First-principles data

hybrid DFT (HSE06) gives a carbon-for-arsenic substitution in GaAs (remark: shallow levels aren't counted) a lowest-energy charge state throughout the bandgap of -1 e. hybrid DFT (HSE06) predicts that an indium-for-cadmium substitution complexed with a phosphorus-for-tellurium substitution in CdTe (remark: shallow levels aren't counted) has a lowest-energy charge state throughout the bandgap of 0 e.